Computed values

| Compound | Space group | Method | Result |
|---|---|---|---|
| Dy2FeGa8 | P4/mmm | DFT-r2SCAN | dysprosium 5d density of states at the Fermi energy per eV per dysprosium atom 0.34; iron 3d density of states at the Fermi energy per eV per iron atom 0.88; gallium 4s density of states at the Fermi energy per eV per gallium atom 0.060; gallium 4p density of states at the Fermi energy per eV per gallium atom 0.17 |
| Ti2Sn | I4/mmm | DFT-r2SCAN | titanium 3d density of states at the Fermi energy per eV per titanium atom 0.93; tin 5s density of states at the Fermi energy per eV per tin atom 0.028; tin 5p density of states at the Fermi energy per eV per tin atom 0.12 |
| Ca5Zn2Sn5 | Immm | DFT-r2SCAN | calcium 3d density of states at the Fermi energy per eV per calcium atom 0.16; zinc 3d density of states at the Fermi energy per eV per zinc atom 0.007; tin 5s density of states at the Fermi energy per eV per tin atom 0.048; tin 5p density of states at the Fermi energy per eV per tin atom 0.33 |
| CHf4Te5 | No. 12 | DFT-r2SCAN | hafnium 5d density of states at the Fermi energy per eV per hafnium atom 0.66; carbon 2p density of states at the Fermi energy per eV per carbon atom 0.049; tellurium 5s density of states at the Fermi energy per eV per tellurium atom 0.005; tellurium 5p density of states at the Fermi energy per eV per tellurium atom 0.35 |
| RhPt12Cu3 | P4/mmm | DFT-r2SCAN | rhodium 4d density of states at the Fermi energy per eV per rhodium atom 1.47; platinum 5d density of states at the Fermi energy per eV per platinum atom 0.90; copper 3d density of states at the Fermi energy per eV per copper atom 0.29 |
| FeNiRh2 | No. 139 | DFT-r2SCAN | iron 3d density of states at the Fermi energy per eV per iron atom 0.30; nickel 3d density of states at the Fermi energy per eV per nickel atom 0.63; rhodium 4d density of states at the Fermi energy per eV per rhodium atom 0.61 |
| Sr3CuAg | C2/m | DFT-r2SCAN | strontium 4d density of states at the Fermi energy per eV per strontium atom 0.74; copper 3d density of states at the Fermi energy per eV per copper atom 0.048; silver 4d density of states at the Fermi energy per eV per silver atom 0.024 |
| Ag4Si2Sn2Y3 | No. 71 | DFT-r2SCAN | yttrium 4d density of states at the Fermi energy per eV per yttrium atom 0.46; silver 4d density of states at the Fermi energy per eV per silver atom 0.045; tin 5s density of states at the Fermi energy per eV per tin atom 0.018; tin 5p density of states at the Fermi energy per eV per tin atom 0.26; silicon 3p density of states at the Fermi energy per eV per silicon atom 0.097 |
| Ag2MgF5 | Pbcn | DFT-r2SCAN | silver 4d density of states at the Fermi energy per eV per silver atom 0.32; fluorine 2p density of states at the Fermi energy per eV per fluorine atom 0.061 |
| Nb4Ru5V | No. 123 | DFT-r2SCAN | niobium 4d density of states at the Fermi energy per eV per niobium atom 1.06; vanadium 3d density of states at the Fermi energy per eV per vanadium atom 0.88; ruthenium 4d density of states at the Fermi energy per eV per ruthenium atom 0.76 |
| Bi3AsTe2 | C2/c | r2SCAN+rVV10 | bismuth 6s density of states at the Fermi energy per eV per bismuth atom 0.010; bismuth 6p density of states at the Fermi energy per eV per bismuth atom 0.70; arsenic 4s density of states at the Fermi energy per eV per arsenic atom 0.081; arsenic 4p density of states at the Fermi energy per eV per arsenic atom 0.10; tellurium 5s density of states at the Fermi energy per eV per tellurium atom 0.047; tellurium 5p density of states at the Fermi energy per eV per tellurium atom 0.17 |
| Ca2Cu3Ge4Ir | No. 115 | DFT-r2SCAN | calcium 3d density of states at the Fermi energy per eV per calcium atom 0.31; iridium 5d density of states at the Fermi energy per eV per iridium atom 0.60; copper 3d density of states at the Fermi energy per eV per copper atom 0.11; germanium 4s density of states at the Fermi energy per eV per germanium atom 0.051; germanium 4p density of states at the Fermi energy per eV per germanium atom 0.36 |
| Ca2SnZn | No. 38 | DFT-r2SCAN | calcium 3d density of states at the Fermi energy per eV per calcium atom 0.39; zinc 3d density of states at the Fermi energy per eV per zinc atom 0.006; tin 5s density of states at the Fermi energy per eV per tin atom 0.008; tin 5p density of states at the Fermi energy per eV per tin atom 0.57 |
| Ca2GaGe4Pt3 | No. 115 | DFT-r2SCAN | calcium 3d density of states at the Fermi energy per eV per calcium atom 0.29; platinum 5d density of states at the Fermi energy per eV per platinum atom 0.29; gallium 4s density of states at the Fermi energy per eV per gallium atom 0.069; gallium 4p density of states at the Fermi energy per eV per gallium atom 0.18; germanium 4s density of states at the Fermi energy per eV per germanium atom 0.067; germanium 4p density of states at the Fermi energy per eV per germanium atom 0.39 |
| Ir2Mg2Zn3 | No. 12 | DFT-r2SCAN | iridium 5d density of states at the Fermi energy per eV per iridium atom 0.25; zinc 3d density of states at the Fermi energy per eV per zinc atom 0.008 |
| Ba2Bi3Pd4Sn | No. 115 | r2SCAN+rVV10 | barium 5d density of states at the Fermi energy per eV per barium atom 0.49; palladium 4d density of states at the Fermi energy per eV per palladium atom 0.33; tin 5s density of states at the Fermi energy per eV per tin atom 0.10; tin 5p density of states at the Fermi energy per eV per tin atom 0.57; bismuth 6s density of states at the Fermi energy per eV per bismuth atom 0.046; bismuth 6p density of states at the Fermi energy per eV per bismuth atom 0.60 |
| Al4Pd5Ta | No. 123 | DFT-r2SCAN | tantalum 5d density of states at the Fermi energy per eV per tantalum atom 1.12; palladium 4d density of states at the Fermi energy per eV per palladium atom 0.24; aluminum 3p density of states at the Fermi energy per eV per aluminum atom 0.28 |
| PdIn6Sb2 | P-62m | r2SCAN+rVV10 | palladium 4d density of states at the Fermi energy per eV per palladium atom 0.17; indium 5s density of states at the Fermi energy per eV per indium atom 0.15; indium 5p density of states at the Fermi energy per eV per indium atom 0.21; antimony 5s density of states at the Fermi energy per eV per antimony atom 0.062; antimony 5p density of states at the Fermi energy per eV per antimony atom 0.30 |
| AuHf4Ir | No. 123 | DFT-r2SCAN | hafnium 5d density of states at the Fermi energy per eV per hafnium atom 0.40; iridium 5d density of states at the Fermi energy per eV per iridium atom 0.64; gold 5d density of states at the Fermi energy per eV per gold atom 0.076 |
| NiRhSnZn | No. 216 | DFT-r2SCAN | nickel 3d density of states at the Fermi energy per eV per nickel atom 0.80; rhodium 4d density of states at the Fermi energy per eV per rhodium atom 0.79; zinc 3d density of states at the Fermi energy per eV per zinc atom 0.010; tin 5s density of states at the Fermi energy per eV per tin atom 0.052; tin 5p density of states at the Fermi energy per eV per tin atom 0.45 |
| Au2Cs5Po | No. 140 | DFT-r2SCAN | gold 5d density of states at the Fermi energy per eV per gold atom 0.010; polonium 6p density of states at the Fermi energy per eV per polonium atom 0.24 |
| Co2MoSi | P4/mmm | DFT-r2SCAN | cobalt 3d density of states at the Fermi energy per eV per cobalt atom 0.59; molybdenum 4d density of states at the Fermi energy per eV per molybdenum atom 0.70; silicon 3p density of states at the Fermi energy per eV per silicon atom 0.14 |
| CuP16Ti27 | No. 8 | DFT-r2SCAN | titanium 3d density of states at the Fermi energy per eV per titanium atom 0.89; copper 3d density of states at the Fermi energy per eV per copper atom 0.12; phosphorus 3p density of states at the Fermi energy per eV per phosphorus atom 0.062 |
| LaRuZn4 | No. 51 | DFT-r2SCAN | lanthanum 5d density of states at the Fermi energy per eV per lanthanum atom 0.67; lanthanum 4f density of states at the Fermi energy per eV per lanthanum atom 0.12; ruthenium 4d density of states at the Fermi energy per eV per ruthenium atom 0.63; zinc 3d density of states at the Fermi energy per eV per zinc atom 0.009 |
| Mg3N8Ta3Ti | No. 166 | DFT-r2SCAN | titanium 3d density of states at the Fermi energy per eV per titanium atom 0.23; tantalum 5d density of states at the Fermi energy per eV per tantalum atom 0.49; nitrogen 2p density of states at the Fermi energy per eV per nitrogen atom 0.083 |
| Ti4BN2 | Cmcm | DFT-r2SCAN | titanium 3d density of states at the Fermi energy per eV per titanium atom 0.54; boron 2p density of states at the Fermi energy per eV per boron atom 0.13; nitrogen 2p density of states at the Fermi energy per eV per nitrogen atom 0.050 |
| CrFe4 | No. 69 | DFT-r2SCAN | chromium 3d density of states at the Fermi energy per eV per chromium atom 0.94; iron 3d density of states at the Fermi energy per eV per iron atom 0.50 |
| Cl6Cu2Ru | No. 148 | r2SCAN+rVV10 | copper 3d density of states at the Fermi energy per eV per copper atom 0.53; ruthenium 4d density of states at the Fermi energy per eV per ruthenium atom 2.25; chlorine 3p density of states at the Fermi energy per eV per chlorine atom 0.21 |
| InMg6Ni2 | No. 71 | DFT-r2SCAN | nickel 3d density of states at the Fermi energy per eV per nickel atom 0.55; indium 5s density of states at the Fermi energy per eV per indium atom 0.052; indium 5p density of states at the Fermi energy per eV per indium atom 0.55 |
| CFe2Si2Sr2 | No. 12 | DFT-r2SCAN | strontium 4d density of states at the Fermi energy per eV per strontium atom 0.29; iron 3d density of states at the Fermi energy per eV per iron atom 1.01; silicon 3p density of states at the Fermi energy per eV per silicon atom 0.27; carbon 2p density of states at the Fermi energy per eV per carbon atom 0.18 |
| La3OSn | No. 12 | r2SCAN+rVV10 | lanthanum 5d density of states at the Fermi energy per eV per lanthanum atom 0.80; lanthanum 4f density of states at the Fermi energy per eV per lanthanum atom 0.072; tin 5s density of states at the Fermi energy per eV per tin atom 0.010; tin 5p density of states at the Fermi energy per eV per tin atom 0.17; oxygen 2p density of states at the Fermi energy per eV per oxygen atom 0.037 |
| V6Mo5Pt | Immm | DFT-r2SCAN | vanadium 3d density of states at the Fermi energy per eV per vanadium atom 0.45; molybdenum 4d density of states at the Fermi energy per eV per molybdenum atom 0.39; platinum 5d density of states at the Fermi energy per eV per platinum atom 0.24 |